Simulation summary

compound  space group  system  method  remark  maximum zone-center phonon frequency (no LO-TO splitting) [cm^-1]
La3ZnAlS7  P63, hexagonal  -  DFT (r2SCAN)  without LO-TO splitting  470
ditungsten nitride  P63/mmc, hexagonal  +4.5% biaxial strain in the (10-10) plane, other dimensions held  hybrid DFT (HSE06)  without LO-TO splitting  487
ordered Ga0.25Al0.75As  Cm, monoclinic  -  DFT-PBEsol  without LO-TO splitting  374
LaAgZn2  F-43m  -  hybrid DFT (HSE06)  without LO-TO splitting  155